{"formula": "rhombohedral Au3SbS3", "sg": "No. 161", "case": "substitutional As impurity at the S site", "xc": "r²SCAN with HSE06 band edges", "number of unpaired electrons per defect of charge +1": 0.00, "number of unpaired electrons per defect of charge 0": 1, "number of unpaired electrons per defect of charge -1": 0.00}
{"formula": "cubic ZnPdRhSc", "sg": "No. 216", "xc": "r2SCAN meta-GGA", "nearest-neighbour bond length d(Rh–Zn) [Å]": 2.70, "nearest-neighbour bond length d(Sc–Pd) [Å]": 2.70, "nearest-neighbour bond length d(Sc–Rh) [Å]": 2.70}
{"formula": "Mg3Al2Si3O12", "sg": "Ia-3d", "case": "Si vacancy, in the growth that favours it most", "xc": "r²SCAN with HSE06 band edges", "remark": "further charges may be stable", "ΔEf(q = -4) with the Fermi energy at the VBM [eV]": 20.12}
{"formula": "rhombohedral ordered In0.2Ga0.8P", "sg": "No. 160", "xc": "PET-OMat-S (machine-learned potential)", "bulk elastic modulus [GPa]": 71}
{"formula": "tetragonal AlLuLi2O4", "sg": "No. 121", "xc": "DFT (PBEsol)", "remark": "doubtful", "hole effective mass mh* harmonically averaged over directions [m₀]": 2.377}
{"formula": "monoclinic NiGdO2", "sg": "No. 12", "xc": "r²SCAN+U", "highest magnetic moment on any atom [Bohr magnetons]": 6.85, "magnetic polarization J [T]": 0.00, "energy of the lowest non-ferromagnetic order relative to the ferromagnetic state [meV per magnetic atom]": -7}
{"formula": "orthorhombic ZrAuTe2", "sg": "No. 38", "xc": "r²SCAN+rVV10", "N(EF) [per eV per atom]": 0.31}
{"formula": "rhombohedral tantalum ditelluride", "sg": "No. 160", "xc": "r²SCAN+rVV10", "elastic constant C11 [GPa]": 119, "elastic constant C12 [GPa]": 34.2, "elastic constant C13 [GPa]": 9.3, "elastic constant C33 [GPa]": 38.4, "elastic constant C44 [GPa]": 14.2, "elastic constant C14 [GPa]": 3.3}
{"formula": "SrCaZnAsP", "sg": "Cmc21", "xc": "r2SCAN meta-GGA", "remark": "signs depend on the cell's orientation", "linear electro-optic coefficient r23 [pm/V]": -0.86, "linear electro-optic coefficient r13 [pm/V]": -0.52, "linear electro-optic coefficient r33 [pm/V]": 0.40, "linear electro-optic coefficient r42 [pm/V]": -0.17, "linear electro-optic coefficient r51 [pm/V]": -0.01}
{"formula": "orthorhombic Sc2Sr2O5", "sg": "No. 62", "xc": "r2SCAN meta-GGA", "total magnetic moment per atom [Bohr magnetons per atom]": 0.00}
{"formula": "hexagonal Pd13Y3B2", "sg": "No. 191", "xc": "r2SCAN meta-GGA", "maximum ρλ over the transport axes [×10⁻¹⁶ Ω m²]": 19.4}
{"formula": "orthorhombic Ir2RhSc3Ge3", "sg": "No. 38", "case": "keeping the Sc3RhCo2Ge3 lattice", "xc": "r2SCAN meta-GGA", "N(E) within ~0.2 eV of EF [states/eV per atom]": 0.294}